DFT results

## Mg3Ta2O8 (space group C2/c), mobile holes (h⁺)
r2SCAN + spin-orbit coupling results
maximum PF/τ at 300 K: 12 ×10¹⁰ W/(m K² s)
maximum PF/τ at 600 K: 19 ×10¹⁰ W/(m K² s)
maximum PF/τ at 900 K: 19 ×10¹⁰ W/(m K² s)